NiGeO3 (space group C2/c), temperature: 300 / HSE06 (remark: without scattering by spins) / lattice thermal conductivity in its best direction at 300 K by the Boltzmann equation in HSE06: 16.10 W/(m K) / mean lattice thermal conductivity with one isotope of each element at 300 K by the Boltzmann equation in HSE06: 11.40 W/(m K) / lattice thermal conductivity along a at 300 K by the Boltzmann equation in HSE06: 9.10 W/(m K) / lattice thermal conductivity along b at 300 K by the Boltzmann equation in HSE06: 9.24 W/(m K) / lattice thermal conductivity along c at 300 K by the Boltzmann equation in HSE06: 14.15 W/(m K)
zinc-blende aluminum nitride, temperature: 300 / HSE06 / lattice thermal conductivity in its best direction at 300 K by the Boltzmann equation in HSE06: 313.65 W/(m K) / mean lattice thermal conductivity with one isotope of each element at 300 K by the Boltzmann equation in HSE06: 313.97 W/(m K) / share of the heat-carrying phonons' scattering that is by four-phonon collisions at 300 K by the Boltzmann equation in HSE06: 2.0 % / free path beyond which half of the heat is carried at 300 K by the Boltzmann equation in HSE06: 168.3 nm / lattice thermal conductivity along a at 300 K by the Boltzmann equation in HSE06: 313.65 W/(m K) / lattice thermal conductivity along b at 300 K by the Boltzmann equation in HSE06: 313.65 W/(m K) [experimental value: AlN (phase not stated): thermal conductivity 185 W/(m K) (ceramic, sintered with 5% YF3, yttrium aluminate second phase)]
ilmenite-type magnesium metagermanate, temperature: 300 / HSE06 / lattice thermal conductivity in its best direction at 300 K by the Boltzmann equation in HSE06: 17.52 W/(m K) / mean lattice thermal conductivity with one isotope of each element at 300 K by the Boltzmann equation in HSE06: 16.77 W/(m K) / share of the heat-carrying phonons' scattering that is by four-phonon collisions at 300 K by the Boltzmann equation in HSE06: 2.9 % / free path beyond which half of the heat is carried at 300 K by the Boltzmann equation in HSE06: 63.0 nm / lattice thermal conductivity along a at 300 K by the Boltzmann equation in HSE06: 17.52 W/(m K) / lattice thermal conductivity along b at 300 K by the Boltzmann equation in HSE06: 17.52 W/(m K)
Sr2Sb2O7 (space group Imma) / HSE06 / lattice thermal conductivity in its best direction at 300 K by the Boltzmann equation in HSE06: 4.10 W/(m K)
NaZnSb (space group Pnma) / HSE06 / lattice thermal conductivity in its best direction at 300 K by the Boltzmann equation in HSE06: 1.77 W/(m K)
NiVO4 (space group C2/m), temperature: 300 / HSE06 (remark: without scattering by spins) / lattice thermal conductivity in its best direction at 300 K by the Boltzmann equation in HSE06: 17.01 W/(m K) / mean lattice thermal conductivity with one isotope of each element at 300 K by the Boltzmann equation in HSE06: 13.44 W/(m K) / lattice thermal conductivity along a at 300 K by the Boltzmann equation in HSE06: 15.89 W/(m K) / lattice thermal conductivity along b at 300 K by the Boltzmann equation in HSE06: 17.01 W/(m K) / lattice thermal conductivity along c at 300 K by the Boltzmann equation in HSE06: 7.79 W/(m K)